Mg2Ni3As (R-3m); LDA; cell volume (hexagonal axes) 233.5 Å³; number of atoms in the cell 18; volume per atom 12.97 Å³
BiAlMg2O6 (R3); r2SCAN; unit cell volume (hexagonal axes) 317.3 Å³; number of formula units Z 3; volume per atom 10.58 Å³
ThNF (Pnma); r2SCAN; unit cell volume (Z = 4) 179.8 Å³
defect chalcopyrite In2CdTe4; r2SCAN; conventional cell volume 508.3 Å³; number of atoms in the cell 14; volume per atom 36.31 Å³